Within r2SCAN+rVV10 with the gap of HSE06, with independent particles, Bi2GeTe4 in R-3m is found to have a film's extinction coefficient k at 633 nm of 5.02 and a film's refractive index n at 633 nm of 7.71.